{"compound": "AgK2Sb", "space_group": "Cmcm, no. 63", "method": "r2SCAN meta-GGA", "clamped-ion dielectric permittivity ε(∞)": 6.57}
{"compound": "K3BSe3", "space_group": "R3m, no. 160", "method": "HSE06 hybrid DFT", "calculated min. direct gap [eV]": 3.39, "ρ [g cm⁻³]": 2.43, "formation energy with respect to competing phases [meV atom⁻¹]": 77}